First-principles data

formula; symmetry; system; method; remark; result; measured
amorphous Al78B10Li7Si5 oxide; -; -; r2SCAN+rVV10; "a learned potential made the glass; this method failed its lab check; its conductivities tend to be low"; "Allen-Feldman thermal conductivity at 300 K 1.32 W/m-K; thermal diffusivity coefficient at 300 K 0.559 mm²/s"; -
Ti6Sn2O; No. 139; -; r2SCAN; -; density of states at the Fermi level with spin-orbit coupling 0.70 per eV per atom; -
Fe15Ir; No. 221; -; r2SCAN; -; theoretical band gap 0.00 eV; -
GaSiAsSe; No. 156; -; HSE06; -; "theoretical direct band gap 1.83 eV; theoretical Eg^SOC 1.44 eV"; -
SbAl3N2P2; No. 156; -; PET-OMat-S (machine-learned potential); -; lowest optical-branch frequency at the BZ center (negative for an imaginary mode) 35.76 cm^-1; -
BiNiPuO6; No. 163; -; r2SCAN+U; -; net magnetic moment μ 0.00 μB per atom; -
Cu3Mn4O12; No. 71; -; r2SCAN+U; -; "Cu–O nearest-neighbor distance 1.84 Å; Mn–O nearest-neighbor distance 1.86 Å"; -
CaPd2Ge2; No. 139; -; r2SCAN; -; "ρa(300 K) 27 μΩ cm; resistivity parallel to c at 300 K 19 μΩ cm"; -
tantalum diphosphide (TaP2); No. 12; (20-1) slab; r2SCAN; -; workfunction 5.30 eV; -
LaYGe2; Amm2; -; r2SCAN; -; "unscreened Drude plasma frequency ħω_p 3.19 eV; minimum unscreened plasma energy over polarizations 1.86 eV; lowest plasmon frequency 14.01 eV; fraction of incident sunlight absorbed by an opaque specimen 52 %; T_vis of a 10 nm film 28 %; hyperbolic window width 0.05 eV"; -
C15H18F2O4; No. 4; -; r2SCAN+rVV10; -; "electron effective mass along a 12 m₀; electron effective mass along b 16 m₀"; -
Mg6AuZn5; No. 10; -; r2SCAN; -; "electron occupation of the 5d subshell per gold atom 9.8; barycentre of the filled part of the Au 5d band referenced to the Fermi energy -5.32 eV; electron occupation of the 3d subshell per zinc atom 10; barycentre of the filled part of the Zn 3d band referenced to the Fermi energy -7.74 eV"; -
YMn8Fe4; No. 8; -; r2SCAN; -; "4d-projected local density of states at the Fermi level per eV per yttrium atom 0.65; 3d-projected local density of states at the Fermi level per eV per manganese atom 0.52; 3d-projected local density of states at the Fermi level per eV per iron atom 0.71"; -
TiFeIrGa; No. 216; Fe vacancy diffusion, path: the easiest; r2SCAN on a learned potential's paths; -; energy barrier E_mig for migration confined to the ion's own sites 6.38 eV; -
cubic indium(III) arsenide; No. 216; -; HSE06; -; "theoretical maximum gap around the Fermi energy 0.361 eV; theoretical electronic gap between occupied and empty levels 0.361 eV"; band gap = 0.35 eV (298 K)
CsRb2CeCl6; No. 14; -; r2SCAN+U; -; m(Ce) 0.99 Bohr magnetons; -
KVP2S7; No. 5; -; r2SCAN; without LO-TO splitting; highest phonon wavenumber at q = 0 (without LO–TO splitting) 596 cm^-1; -
BaAgPuS3; No. 63; -; r2SCAN+rVV10; -; net magnetic moment μ 0.83 μB per atom; -
Na4LiI5; No. 166; -; MACE-MPA-0 (machine-learned potential); -; "elastic stiffness constant C44 9.29 GPa; Poisson's ratio (Voigt–Reuss–Hill average) 0.280; polycrystalline longitudinal elastic wave velocity vl 2.692 km s⁻¹; vt (polycrystal) 1.489 km s⁻¹; Debye temperature (elastic) 153.4 K"; -
Ti2MoS4; C2/m; -; r2SCAN; -; "avg. Bader vol. (Ti) 9.5 Å3; avg. Bader vol. (Mo) 13.8 Å3; avg. Bader vol. (S) 21.8 Å3"; -
Ba2PtCuAl4; No. 38; -; r2SCAN; -; "imaginary dielectric function ε2 (interband only) at 0.5 eV 49; imaginary dielectric function ε2 (interband only) at 0.75 eV 48; imaginary dielectric function ε2 (interband only) at 1 eV 24; imaginary dielectric function ε2 (interband only) at 1.25 eV 19; imaginary dielectric function ε2 (interband only) at 1.5 eV 14; imaginary dielectric function ε2 (interband only) at 2 eV 11"; -
Rb2Al2P2S9; No. 31; -; HSE06; -; "theoretical direct band gap 3.69 eV; theoretical Eg^SOC 3.69 eV"; -
CaCu7O12; Im-3; -; r2SCAN; -; "Cu–O nearest-neighbor distance 1.84 Å; Ca–O nearest-neighbor distance 2.57 Å"; -
Na4Sr(CN2)3; No. 229; temperature: 300; PET-OMAD, anharmonic (SCPH), static frequency at 300 K, on a structure that the potential relaxed and DFT didn't; -; static-limit frequency of the softest q = 0 optical phonon at 300 K from SCPH with a machine-learned force field 70 cm^-1; -